Calculated properties

When wurtzite ZnTe is calculated with PET-MAD-S 1.6 (machine-learned potential), the c44 is 20.00 GPa, the VRH Poisson's ratio is 0.281, the v_L (polycrystal) is 3.750 km/s, the transverse wave speed c_T in a polycrystalline solid is 2.069 km/s and the elastic-constant Debye temperature T_D is 224.7 K. When ZnTe (F-43m) is measured, the Poisson's ratio is 0.31 and the longitudinal speed of sound is 3.8 km/s (298 K). When ZnTe (zincblende, F-43m) is measured, the Debye temperature is 223 K (from elastic constants, low-temperature limit).

We ran MACE-MPA-0 (machine-learned potential) on ordered In0.625Ga0.25Sc0.125N (P3m1) and found that its c44 is 47.40 GPa, its VRH Poisson's ratio is 0.303, its v_L (polycrystal) is 5.629 km/s, its transverse wave speed c_T in a polycrystalline solid is 2.991 km/s and its elastic-constant Debye temperature T_D is 405.1 K.

When SrMn3O4 (P4/mmm) is calculated with MACE-MPA-0 (machine-learned potential), the c44 is 12.32 GPa and the VRH Poisson's ratio is 0.288.

When ScInS2 (R-3m) is calculated with PET-MAD-S 1.6+D3(BJ) (machine-learned potential), the c44 is 23.80 GPa, the VRH Poisson's ratio is 0.268, the v_L (polycrystal) is 4.713 km/s, the transverse wave speed c_T in a polycrystalline solid is 2.655 km/s and the elastic-constant Debye temperature T_D is 311.8 K.

We ran SevenNet-0 (machine-learned potential) on CaTl2Se2O8 (R-3m) (remark: doubtful: the cell is unstable against strain in DFT) and found that its c44 is 1.22 GPa, its VRH Poisson's ratio is 0.399, its v_L (polycrystal) is 1.822 km/s, its transverse wave speed c_T in a polycrystalline solid is 0.747 km/s and its elastic-constant Debye temperature T_D is 96.32 K.

When PtAuAg2 (P-6m2) is calculated with EAM (force field), the c44 is 28.65 GPa, the VRH Poisson's ratio is 0.377, the v_L (polycrystal) is 3.675 km/s, the transverse wave speed c_T in a polycrystalline solid is 1.631 km/s and the elastic-constant Debye temperature T_D is 217.0 K.

We ran PET-OMAD-S (machine-learned potential) on Sc2Ir (I4/mcm) and found that its c44 is 22.88 GPa, its VRH Poisson's ratio is 0.351, its v_L (polycrystal) is 4.326 km/s, its transverse wave speed c_T in a polycrystalline solid is 2.074 km/s and its elastic-constant Debye temperature T_D is 258.1 K.

When Ta3Ru3GeSi2 (P-62m) is calculated with SevenNet-0 (machine-learned potential), the c44 is 34.02 GPa, the VRH Poisson's ratio is 0.433, the v_L (polycrystal) is 4.784 km/s, the transverse wave speed c_T in a polycrystalline solid is 1.643 km/s and the elastic-constant Debye temperature T_D is 224.2 K.

We ran r2SCAN on Ta2MoRe (Fm-3m) and found that its c44 is 105.1 GPa, its transverse wave speed c_T in a polycrystalline solid is 2.743 km/s and its elastic-constant Debye temperature T_D is 359.0 K.

We ran SevenNet-l3i5 (machine-learned potential) on V2TiTa2C5 (R3m) and found that its c44 is 189.5 GPa, its VRH Poisson's ratio is 0.270, its v_L (polycrystal) is 7.350 km/s, its transverse wave speed c_T in a polycrystalline solid is 4.125 km/s and its elastic-constant Debye temperature T_D is 630.7 K.

We ran MACE-MPA-0 (machine-learned potential) on NiV2MoO6 (R3) (remark: not the ground state; doubtful: it relaxed to a cell whose proportions differ from the given one's by over 8%) and found that its c44 is 63.21 GPa, its VRH Poisson's ratio is 0.358, its v_L (polycrystal) is 6.660 km/s, its transverse wave speed c_T in a polycrystalline solid is 3.133 km/s and its elastic-constant Debye temperature T_D is 472.0 K.

When Zr3TaGa2C2 (P-3m1) is calculated with PET-OMat-S (machine-learned potential), the c44 is 87.33 GPa, the VRH Poisson's ratio is 0.238, the v_L (polycrystal) is 5.576 km/s, the transverse wave speed c_T in a polycrystalline solid is 3.270 km/s and the elastic-constant Debye temperature T_D is 425.1 K.

When ordered Rb2K0.5Na0.5Bi (P-6m2) is calculated with PET-OMAD-S (machine-learned potential), the c44 is 5.79 GPa, the VRH Poisson's ratio is 0.242, the v_L (polycrystal) is 2.274 km/s, the transverse wave speed c_T in a polycrystalline solid is 1.327 km/s and the elastic-constant Debye temperature T_D is 123.2 K.

We ran PET-OMat-S (machine-learned potential) on Hf3TiCN3 (P3m1) and found that its c44 is 97.61 GPa, its VRH Poisson's ratio is 0.257, its v_L (polycrystal) is 6.009 km/s, its transverse wave speed c_T in a polycrystalline solid is 3.436 km/s and its elastic-constant Debye temperature T_D is 504.4 K.

When Sc5PdAl4 (P4/mmm) is calculated with PET-OMat-S (machine-learned potential), the c44 is 73.00 GPa and the VRH Poisson's ratio is 0.299.

We ran SevenNet-l3i5 (machine-learned potential) on BaZn2Al (R-3m) and found that its c44 is 11.80 GPa, its VRH Poisson's ratio is 0.330, its v_L (polycrystal) is 3.347 km/s, its transverse wave speed c_T in a polycrystalline solid is 1.686 km/s and its elastic-constant Debye temperature T_D is 190.0 K.

We ran SevenNet-l3i5 (machine-learned potential) on LaZrNbO6 (P-31c) and found that its c44 is 53.65 GPa, its VRH Poisson's ratio is 0.318, its v_L (polycrystal) is 6.144 km/s, its transverse wave speed c_T in a polycrystalline solid is 3.176 km/s and its elastic-constant Debye temperature T_D is 431.3 K.

When Be2PbS3 (P-3m1) is calculated with PET-OMat-S (machine-learned potential), the c44 is 32.27 GPa, the VRH Poisson's ratio is 0.326, the v_L (polycrystal) is 4.753 km/s, the transverse wave speed c_T in a polycrystalline solid is 2.414 km/s and the elastic-constant Debye temperature T_D is 317.2 K.

We ran SevenNet-0 (machine-learned potential) on Hf2SiN4 (P-3m1) (remark: doubtful: the cell is unstable against strain in DFT) and found that its c44 is 11.91 GPa and its VRH Poisson's ratio is 0.412.

We ran MACE-MPA-0 (machine-learned potential) on Nb2FePtSn2 (I-42d) and found that its c44 is 69.24 GPa, its VRH Poisson's ratio is 0.334, its v_L (polycrystal) is 5.140 km/s, its transverse wave speed c_T in a polycrystalline solid is 2.565 km/s and its elastic-constant Debye temperature T_D is 321.7 K.

When scheelite CaWO4 is calculated with PBEsol, the c44 is 28.26 GPa, the highest Γ-point phonon frequency of the simulation cell is 902.9 cm-1, the VRH Poisson's ratio is 0.342, the v_L (polycrystal) is 4.395 km/s, the transverse wave speed c_T in a polycrystalline solid is 2.151 km/s and the elastic-constant Debye temperature T_D is 307.2 K. When it is measured, the C44 is 34 GPa (single crystal, 293 K), the Poisson's ratio is 0.293 (tetragonal, 295 K, Hill average of measured adiabatic single-crystal elastic constants), the longitudinal speed of sound is 4.697 km/s (tetragonal, 293 K, Hill average of measured adiabatic single-crystal elastic constants), the transverse speed of sound is 2.466 km/s (tetragonal, 293 K, Hill average of single-crystal elastic constants) and the Debye temperature is 355 K.

When TiAg2Al (Fm-3m) is calculated with SOGGA, the c44 is 87.41 GPa and the VRH Poisson's ratio is 0.379.

We ran MACE-MPA-0 (machine-learned potential) on Ce2Rh3Al (R-3m) (on the lattice of La2Rh3Al) and found that its c44 is 20.31 GPa, its VRH Poisson's ratio is 0.341, its v_L (polycrystal) is 4.084 km/s, its transverse wave speed c_T in a polycrystalline solid is 2.008 km/s and its elastic-constant Debye temperature T_D is 249.3 K.

When NbTi4Mo (P3m1) is calculated with PET-OMat-S (machine-learned potential), the c44 is 22.54 GPa, the VRH Poisson's ratio is 0.442, the v_L (polycrystal) is 4.921 km/s, the transverse wave speed c_T in a polycrystalline solid is 1.582 km/s and the elastic-constant Debye temperature T_D is 209.4 K.